Within PBEsol, a neutral Hf vacancy (6-fold site) in PtHf10Sb5 (space group C2, no. 5) (32-atom cell) is found to have an average DOS within approximately ±0.4 eV of the Fermi level of 0.732 states/eV per atom. A neutral Al vacancy (site 3 of 3) in Al5Ni4Nb (space group P4/mmm, no. 123) (40-atom cell) was studied in PBEsol, where its average DOS within approximately ±0.4 eV of the Fermi level equals 0.476 states/eV per atom. Within vdW-DF3-opt1, Sn2SiGeSe6 (space group R3) is found to have an average DOS within approximately ±0.4 eV of the Fermi level of 0.423 states/eV per atom and a ΔH_mix relative to SnGeSe3 (R-3) and SnSiSe3 (R-3) of 7.842 meV/atom. Within r2SCAN+rVV10, Pt incorporated on the Pd sublattice (site 2 of 4) in BiCu2Pd9 (space group P4/mmm, no. 123) (1 in 18) is found to have an average DOS within approximately ±0.4 eV of the Fermi level of 0.789 states/eV per atom.